Computed values

Task: estimate the r²SCAN with HSE06 band edges result for the V_Rb defect in RbLiHfS3 (Cmcm) (remark: further charges may be stable).
Answer: transition level above valence band (0/-1) 0.27 eV and transition level below conduction band (0/-1) 2.24 eV

Q: What does SevenNet-0 (machine-learned potential) give for Sc3NiGa3Ge2 (P-62m)?
A: The lowest optical phonon at the zone centre (negative if imaginary) is 78.36 cm⁻¹.

Task: estimate the DFT (r2SCAN) result for AgScV2O7 (C2) (remark: signs depend on the cell's orientation).
Answer: piezoelectric stress coefficient (e34) 0.13 C/m² and piezoelectric stress coefficient (e36) -0.11 C/m²

Task: estimate the r²SCAN+rVV10 result for RbTlSe3 (Cmc21).
Answer: energy above hull 39 meV/atom, cohesive energy 2.87 eV/atom, density 5.65 g/cm³ and formation energy with spin-orbit coupling -0.585 eV/atom

Task: estimate the DFT (r2SCAN) result for Ca2LaCu2Zn2Si4 (Immm).
Answer: wavelength (dip in reflectance) 590 nm and reflectance (dip in reflectance) 40 %

Q: What does DFT (r2SCAN) give for Cr in Ti at 450 K?
A: The free energy of segregation to grain boundaries is -0.102 eV, the segregation energy at the deepest site is -0.340 eV and the volume added per dissolved atom is -1.999 Å³.

Task: estimate the DFT (r2SCAN) result for a small electron polaron in Sm(IO3)3 (P21/c).
Answer: trapping energy 1.34 eV, level below conduction band 3.32 eV, distortion energy 1.98 eV and hopping barrier 0.81 eV

Task: estimate the DFT (r2SCAN) result for TlPaO3 (Pm-3m).
Answer: volume 16.8 Å³ per atom

Task: estimate the DFT (r2SCAN) result for Ba2PtSn2 (C2/m).
Answer: volume 32.4 Å³ per atom

Q: What does SevenNet-0 (machine-learned potential) give for Hg3ZnS3Te (Pm) (remark: without LO-TO splitting)?
A: The highest zone-center phonon frequency is 251 cm⁻¹.

Q: What does r²SCAN+rVV10 give for Ho2SiI2 (R-3m) (remark: 4f levels left out)?
A: The energy above hull is 0.0 meV/atom, the density is 6.43 g/cm³ and the formation energy with spin-orbit coupling is -1.314 eV/atom.

Task: estimate the r²SCAN+rVV10 result for Pr3OsI3 (P21/m).
Answer: bulk over shear modulus 1.69, longitudinal sound speed 2.73 km/s, transverse sound speed 1.57 km/s, mean sound speed 1.74 km/s, Debye temperature 158 K and minimum lattice thermal conductivity 0.30 W/(m K)

Q: What does DFT (r2SCAN) give for V2CoPt6 (Fmmm) (remark: metallic, and in good metals electrons carry most of the heat)?
A: The bulk over shear modulus is 2.39, the longitudinal sound speed is 4.63 km/s, the transverse sound speed is 2.40 km/s, the mean sound speed is 2.69 km/s, the Debye temperature is 329 K and the minimum lattice thermal conductivity is 0.89 W/(m K).

Q: What does DFT (r2SCAN) give for GdNiGe3 (Cmmm)?
A: The states at the Fermi level is 0.24 per eV per atom.

Task: estimate the r²SCAN+rVV10 result for CsKNa2I4 (P2/m).
Answer: mean Bader charge (Cs) 0.79 e, mean Bader charge (K) 0.83 e, mean Bader charge (Na) 0.87 e and mean Bader charge (I) -0.84 e

Task: estimate the DFT (r2SCAN) result for ScFe2C2 (Fddd).
Answer: states at the Fermi level per eV per atom of its element (Sc 3d) 0.67, states at the Fermi level per eV per atom of its element (Fe 3d) 0.99 and states at the Fermi level per eV per atom of its element (C 2p) 0.16

Q: What does DFT (r2SCAN) give for RaY2PdO5 (P4/mbm)?
A: The field gradient Vzz (Ra) is -23.1 ×10²¹ V/m², the field gradient's asymmetry (Ra) is 0.00, the field gradient Vzz (Y) is 5.57 ×10²¹ V/m² and the field gradient's asymmetry (Y) is 0.17.

Q: What does DFT (r2SCAN) give for the (11-20) surface of KCdZn2(BO3)2F (P-31c) (ending in O over O, from the bulk band edges)?
A: The surface ionization energy is 6.83 eV.

Q: What does r²SCAN+rVV10 give for C10H24CdCl2N4S2 (P-1)?
A: The field gradient Vzz (Cd) is -5.40 ×10²¹ V/m², the field gradient's asymmetry (Cd) is 0.28, the field gradient Vzz (S) is 20.8 ×10²¹ V/m², the field gradient's asymmetry (S) is 0.22, the quadrupole coupling size (S) is 35.0 MHz and the highest NQR line (S) is 17.6 MHz.

Q: What does r²SCAN+rVV10 give for SF6 (C2/m)?
A: The formation energy is -1.95 eV per atom.

Task: estimate the DFT (r2SCAN) result for Sc3Ti5N8 (R-3m).
Answer: formation energy -2.03 eV per atom

Q: What does r²SCAN shifted to the HSE06 gap give for NaAmP2S6 (P-1)?
A: The calculated onset above band gap is 0.06 eV, the onset of direct absorption at 10 per μm is 4.82 eV, the direct absorption at 589 nm is 6.8 per μm and the efficiency of an ideal solar cell 0.5 μm thick by direct absorption is 26.3 %.

Q: What does HSE06 with spin–orbit coupling give for holes in CsGaHP3O10 (C2) (remark: The holes are so heavy that they may hop rather than move in bands, which the calculation assumes)?
A: The Seebeck coefficient at 900 K (doping 1e+18 per cm³) is 833 μV/K, the Seebeck coefficient at 900 K (doping 1e+19 per cm³) is 634 μV/K, the Seebeck coefficient at 900 K (doping 1e+20 per cm³) is 436 μV/K and the Seebeck coefficient at 900 K (doping 1e+21 per cm³) is 237 μV/K.

Q: What does PET-MAD-S 1.6 (machine-learned potential) give for NiPo (P63/mmc)?
A: The volume is 20.2 Å³ per atom.